Within r2SCAN+rVV10, Ba2CeInS5 (Cmc21) is found to have an energy above the convex hull of 7 meV atom⁻¹, a cohesive energy of the solid of 5.01 eV atom⁻¹ and a crystallographic density Dx of 4.66 g/cm³.